{"formula": "F4NO3RbTe", "sg": "P-1", "xc": "r²SCAN", "conventional cell volume (Z = 4) [Å³]": 644.8, "volume per atom [Å³]": 16.12}
{"formula": "FLiMn2O3", "sg": "Pnma", "xc": "PBE+U", "conventional cell volume (Z = 4) [Å³]": 313.9}
{"formula": "CGe7", "sg": "Amm2", "xc": "MACE-MPA-0 (machine-learned potential)", "conventional cell volume [Å³]": 323.0, "number of atoms in the cell": 16}
{"formula": "F6NiSr", "sg": "R-3", "xc": "r2SCAN+U", "conventional cell volume (hexagonal axes, Z = 3) [Å³]": 321.8}